With r2SCAN+rVV10, we obtain for C6H13CdNO9 (P2_1) a field gradient Vzz (N) of -0.85 ×10²¹ V/m², a field gradient's asymmetry (N) of 0.95, a quadrupole coupling size (N) of 0.418 MHz, a highest NQR line (N) of 0.413 MHz, a field gradient Vzz (Cd) of 3.78 ×10²¹ V/m² and a field gradient's asymmetry (Cd) of 0.97. Calculations on MgHfIrGa (F-43m) with HSE06 hybrid DFT yield a lowest optical phonon at the zone centre (negative if imaginary) of 93.42 cm⁻¹. Calculations on Ru2AlGe (P4/mmm) with r2SCAN meta-GGA yield an interband ε2 (0.5 eV) of 23, an interband ε2 (0.75 eV) of 6.3, an interband ε2 (1 eV) of 3.1, an interband ε2 (1.25 eV) of 2.1, an interband ε2 (1.5 eV) of 2.2 and an interband ε2 (2 eV) of 6.1. Calculations on ZrTiNi2 (P2_1/m) with r2SCAN meta-GGA yield an interband ε2 (3 eV) of 19 and an interband ε2 (5 eV) of 9.3.